[DFT (r2SCAN)] orthorhombic InZn2Sc2 (space group #65): E_above_hull = 13 meV atom⁻¹, energy of cohesion = 3.13 eV per atom, N(EF) = 0.75 per eV per atom, band value of the electronic specific heat coefficient = 8.85 mJ/(mol K²), density = 5.80 g/cm³
[DFT (r2SCAN)] VRh3Ga2 (space group P4/mmm): E_above_hull = 27 meV atom⁻¹, energy of cohesion = 5.08 eV per atom, N(EF) = 0.36 per eV per atom, band value of the electronic specific heat coefficient = 5.04 mJ/(mol K²), density = 10.18 g/cm³
[r²SCAN+U] Ba2Ni3F10 (space group C2/m): vibrational entropy S_vib at T = 50 K = 33 J/(mol K), vibrational entropy S_vib at T = 100 K = 114 J/(mol K), vibrational entropy S_vib at T = 200 K = 272 J/(mol K), vibrational entropy S_vib at T = 298 K = 394 J/(mol K), vibrational entropy S_vib at T = 600 K = 638 J/(mol K), vibrational entropy S_vib at T = 1000 K = 824 J/(mol K)
[PBEsol+DMFT] Ta2RhAuCo2Cd2 (space group P-4m2), 1 + 1 superlattice: Sommerfeld parameter γ = 22.760 mJ/(mol K²)